Simulation summary

1. tetragonal Fe1 Ir1 Pd1 [P4/nmm, #129]: DFT (r2SCAN) K$_0$ 220 GPa
2. monoclinic Cd3 Mg1 Na6 O12 Sb2 [P2, #3]: DFT (r2SCAN) K$_0$ 96 GPa